Calculated properties

Within r2SCAN, ordered MgSn₀.₅Ge₀.₅P₂ (space group I4̄) is found to have a calculated density of 3.221 g/cm^3, a mean distance to the closest neighbouring atom of 2.409 angstrom, an a-axis lattice constant of 5.819 angstrom, a unit cell dimension c of 11.08 angstrom, an average distance from Ge to its 4 nearest neighbors of 2.334 angstrom and an average distance from Sn to its 4 nearest neighbors of 2.515 angstrom.
Within r2SCAN+U, CaCoP₂O₇ (space group P1̄) (temp. 600 K) is found to have a phonon thermal conductivity in the a direction inside one 100 nm grain of 1.3 W/(m·K), a b-axis lattice thermal conductivity of a single 100 nm grain of 1.4 W/(m·K) and an intragranular κ_lat along the c axis (grain size 100 nm) of 1.6 W/(m·K).
Within HSE06, a random solid solution of Ti₀.₆₄₁Zr₀.₃₅₉S₂ (space group P3̄m1) is found to have a band gap from the valence band maximum to the conduction band edge near k = (0, 0.35, 0.33) of 1.23 eV.
SrAgZn₂Si₂ (space group P3̄m1) was studied in r2SCAN, where its ρ × λ parallel to the c axis equals 15.02 10⁻¹⁶ Ω m².
Within r2SCAN, Fe6BSi2 (space group P31m) is found to have a DOS within ~0.4 eV of E_F of 0.421 states/eV per atom, a spin polarization ratio near the Fermi energy of -54.06 % and a largest on-site spin moment of 2.487 μ_B.
Nb2InB (space group P63/mmc) (wavelength: 633, thickness: 10) was studied in r2SCAN, from the optical spectrum, where its Drude plasma frequency equals 2.99 eV.
Within r2SCAN, NaBaCdGaS₄ (space group I4̄) is found to have an electronic part of the relative permittivity (ε_el) of 4.79, a lowest optical phonon frequency at Γ of 68 cm^-1, a highest optical phonon frequency for q → 0 including the nonanalytic term of 377 cm^-1 and an average polar-mode frequency ⟨ω⟩ of 130 cm^-1.
Within r2SCAN, Ba₃HfIr₂O₉ (space group P6₃/mmc) is found to have an ε_1 at 633 nm of 8.5 and an ε″(633 nm) of 3.0.
Hole-type charge carriers in zincblende gallium antimonide was studied in r2SCAN+SOC (remark: The undoped crystal's own electrons and holes change the coefficient by 10 μV/K or more up to 10¹⁸ per cm³ at 600 K and up to 10¹⁹ at 900 K, and the second set's often at heavier doping and lower temperature too. Those values, of which some even have their sign reversed, hang on the gap, and on giving electrons and holes the same relaxation time. r2SCAN usually makes a gap too narrow. HSE06 gives these bands a gap of 0.66 eV), where its 300 K Seebeck coefficient when doped to 1e+18 carriers per cubic centimeter equals 378 μV K⁻¹, its 300 K Seebeck coefficient when doped to 1e+19 carriers per cubic centimeter equals 192 μV K⁻¹ and its 300 K Seebeck coefficient when doped to 1e+20 carriers per cubic centimeter equals 65 μV K⁻¹.
AgCdAlTe3 (space group Cm) (-0.8% biaxial strain in the (001) plane) was studied in evGW@r2SCAN, where its calculated band gap E_g equals 1.62 eV.
Na2CuSi4O10 (space group P-1) was studied in r2SCAN+U, where its Curie–Weiss θ equals -0.99 K.
Within r2SCAN, Ti on Te's site in amorphous TeO2 (mean over sites) (remark: the same calculation in HSE06 failed its lab check; a learned potential made the glass) is found to have a trap level E_t − E_v (+/0) of 0.34 eV, a trap level E_t − E_v (0/-) of 2.49 eV, a trap level E_t − E_v (-/2-) of 1.74 eV and a trap level E_t − E_v (0/2-) of 2.12 eV.